According to HSE, Na2AgZrF8 in Cmmm has a calculated bandgap energy of 3.0 eV. According to HSE, cubic ZnZrF6 has a calculated bandgap energy of 8.7 eV. According to HSE, Tl4SiO4 in I41/a has a calculated bandgap energy of 3.1 eV. According to r²SCAN, Mn3FeAl4 in P4/mmm has a calculated bandgap energy of 0.0 eV.